Compound & Symmetry & Method & Result \\
\hline
CaFeOSe & Cmc2$_1$, orthorhombic & DFT-r2SCAN & distance to the convex hull 45 meV per atom; atomization energy per atom 4.86 eV/atom; mass density 4.22 g/cm3 \\
BaPuF$_5$ & P4/mmm, tetragonal & DFT-r2SCAN & distance to the convex hull 8 meV per atom; atomization energy per atom 5.56 eV/atom; mass density 7.49 g/cm3; formation energy with SOC -4.148 eV/atom \\
Ba4GdSbO8 & Cmmm & DFT-r2SCAN & distance to the convex hull 0.0 meV per atom; atomization energy per atom 5.55 eV/atom; mass density 6.55 g/cm3; formation energy with SOC -2.869 eV/atom \\
K$_2$GaP$_2$ & P2$_1$/c, monoclinic & r2SCAN+rVV10 & distance to the convex hull 0.0 meV per atom; atomization energy per atom 2.98 eV/atom; mass density 2.45 g/cm3 \\
BiGaCl$_4$ & C2/c, monoclinic & r2SCAN+rVV10 & distance to the convex hull 170 meV per atom; atomization energy per atom 2.83 eV/atom; mass density 3.71 g/cm3; formation energy with SOC -0.953 eV/atom \\
KCa$_2$MnCl$_8$ & P2/m, monoclinic & r2SCAN+U+rVV10 & distance to the convex hull 80 meV per atom; mass density 2.35 g/cm3 \\
NaBa$_2$Al$_2$H$_{11}$ & I4/mmm, tetragonal & DFT-r2SCAN & distance to the convex hull 26 meV per atom; atomization energy per atom 2.77 eV/atom; mass density 2.72 g/cm3 \\
C$_6$H$_4$Cl$_2$CuN$_2$ & P2$_1$/c, monoclinic & r2SCAN+rVV10 & distance to the convex hull 283 meV per atom; atomization energy per atom 4.88 eV/atom; mass density 2.03 g/cm3 \\